DFT results

PET-MAD-S 1.6 (machine-learned potential) run on Ca2RuZn3 [#166] finished: lowest optical phonon frequency at Γ (imaginary shown as negative) = 108.4 cm-1
r²SCAN run on Ag3Zn [#139] finished: lowest optical phonon frequency at Γ (imaginary shown as negative) = 89.38 cm-1
PBEsol run on CeAg2In [Fm-3m] finished: lowest optical phonon frequency at Γ (imaginary shown as negative) = 91.55 cm-1
LDA run on Cu2ZnSnS2Te2 [#42], at 8 GPa finished: lowest optical phonon frequency at Γ (imaginary shown as negative) = 27.60 cm-1
PBEsol run on NbRh2Hg [#139], -1% biaxial strain parallel to (001) finished: lowest optical phonon frequency at Γ (imaginary shown as negative) = 101.2 cm-1
PBEsol run on Sc2ZnIn [#225] finished: lowest optical phonon frequency at Γ (imaginary shown as negative) = 127.7 cm-1
PBEsol run on MgZnTe2 [#26], -1.2% biaxial strain parallel to (100) finished: lowest optical phonon frequency at Γ (imaginary shown as negative) = 34.98 cm-1, mean high-frequency relative permittivity = 7.043, directionally averaged long-wavelength refractive index = 2.654
r²SCAN run on PtSi4C4Sn [#156] finished: lowest optical phonon frequency at Γ (imaginary shown as negative) = 52.92 cm-1